First-principles data

BaFe2Nb2(PO4)6 [R3] was studied in HSE06 hybrid DFT, where its calculated band gap equals 4.17 eV.
Within r2SCAN meta-GGA, Sr8Mg [I4/mmm] is found to have a ΔEf of 0.03 eV atom⁻¹.
Ce2Fe12P7 [P-6] was studied in r2SCAN meta-GGA, where its DOS at EF equals 0.25 per eV per atom.
LaRu2Si2 [I4/mmm] was studied in r2SCAN meta-GGA, where its reaction energy for releasing solid La equals 2.08 eV per La atom.